Simulation summary

Within the RPA on the volume (on r2SCAN's orbitals), CrFeZnO4 spinel (Imma) is found to have a RPA atomic volume of 10.61 Å^3/atom.

CeSrKSbO6 (F-43m) was studied in the RPA on the volume (on r2SCAN's orbitals), where its RPA atomic volume equals 14.66 Å^3/atom.